Zr4Mn3Ir (space group P2/m) by r2SCAN → net magnetic moment 0.00 μB per formula unit
La2TbAg (space group Imm2) by HSE03 (remark: not the ground state) → net magnetic moment 6.48 μB per formula unit
La8Ta6WSiO32 (space group P1) by r²SCANh → net magnetic moment 0.00 μB per formula unit
InBrCl2 (space group Fddd) by r²SCAN+rVV10 → net magnetic moment 0.00 μB per formula unit
half-Heusler LiZnN by r2SCAN → net magnetic moment 0.00 μB per formula unit
ZrSeF2 (space group I-4m2) by r²SCAN+rVV10 → net magnetic moment 0.00 μB per formula unit
Fe2As2O7·2H2O (space group P21/c) by r²SCAN+U → net magnetic moment 0.00 μB per formula unit
K2LiRhCl6 (space group P-3m1) by r²SCAN+rVV10 → net magnetic moment 0.00 μB per formula unit
Fe3CuSi4 (space group R3) by r2SCAN (remark: another spin order may be lower) → net magnetic moment 2.13 μB per formula unit
Hg2ReF6 (space group Cmmm) by r²SCAN+rVV10 → net magnetic moment 0.00 μB per formula unit
ilmenite-type NiTiO3 by r²SCAN+rVV10 (remark: not the ground state) → net magnetic moment 2.0 μB per formula unit
CaEuCl4 (space group Cmmm) by r²SCAN+rVV10 → net magnetic moment 7.00 μB per formula unit
MnNi2Ir (space group P4/mmm) by r2SCAN → net magnetic moment 4.71 μB per formula unit
Ti2O2N (space group P-3m1) by r²SCAN+rVV10 (remark: the magnetic order is undecided) → net magnetic moment 0.6 μB per formula unit
ZrNi2Zn3 (space group P6/mmm) by r2SCAN → net magnetic moment 0.00 μB per formula unit
PaRuPd2 (space group P4/mmm) by PBEsol → net magnetic moment 0.00 μB per formula unit
MnAgAuGa (space group P-4m2) by r2SCAN → net magnetic moment 0.00 μB per formula unit
TaSiAs (space group P4/nmm) by r²SCAN+rVV10 → net magnetic moment 0.00 μB per formula unit
Fe3NiRh6 (space group P21/m) by r2SCAN → net magnetic moment 0.00 μB per formula unit
RhTaMoO7 (space group P-1) by r²SCAN+rVV10 → net magnetic moment 0.00 μB per formula unit
MnC10O2N8H8 (space group P-1) by r²SCAN+rVV10 → net magnetic moment 0.00 μB per formula unit
HfAl4C4 (space group R3m) by r2SCAN → net magnetic moment 0.00 μB per formula unit
ReTe2Cl12 (space group P-1) by r²SCAN-L (remark: other calculations of this phase find no net moment) → net magnetic moment 3.0 μB per formula unit
FeRhCoGa (space group F-43m) by HISS → net magnetic moment 5.0 μB per formula unit
Co2Pd3Pt3 (space group Fmmm) by v2-sregTM (remark: another spin order may be lower) → net magnetic moment 6.34 μB per formula unit
Cr2O3F (space group Cc) by r²SCAN+U+rVV10 → net magnetic moment 5.00 μB per formula unit
HfNb2Fe (space group Cmcm) by r2SCAN → net magnetic moment 0.55 μB per formula unit
Ta9O21(PO4) (space group I-4) by r2SCAN → net magnetic moment 0.00 μB per formula unit
Rh2Sn (space group Pnma) by PBEsol → net magnetic moment 0.00 μB per formula unit
ZnNiP2S6 (space group P21) by r²SCAN+rVV10 → net magnetic moment 0.00 μB per formula unit
Cs2VBr5Cl (space group Fmm2) by r²SCAN+U+rVV10 → net magnetic moment 1.00 μB per formula unit
CuB6S3 (space group F4132) by r²SCANh → net magnetic moment 0.00 μB per formula unit